First-principles data

[r2SCAN] TlAgPbF6 (P42nm): electron effective mass for density of states calculations = 5.7 m₀, Nc at 300 K = 3.5e+20 per cm³, energy of the next conduction band above the lowest one = 0.00 eV, hole effective mass = 6.4 m₀, m*_DOS,h = 18 m₀, valence-band effective DOS at 300 K = 1.9e+21 per cm³
[HSE06] MnTeS (P3m1): computed Eg = 0.0 eV
[r2SCAN+U+rVV10] K5VI8 (Cmmm): formation energy = -1.3 eV per atom
[r2SCAN] Y3Ge7 (Cmmm): formation energy = -0.5 eV per atom